(0001)-oriented Ga₂Ru₃Hf surface (space group P3̄m1), terminated by Ga over Ru | r2SCAN meta-GGA | electron work function 4.88 eV
(2 1 0)-oriented CoBiSe surface (space group P2₁3), ISPIN = 1 | r2SCAN+rVV10 | electron work function 4.63 eV